Within r²SCAN, La₇AsN₅ [Cmcm, No. 63] is found to have a nearest neighbours (La–N) of 2.38 Å and a nearest neighbours (La–As) of 3.02 Å.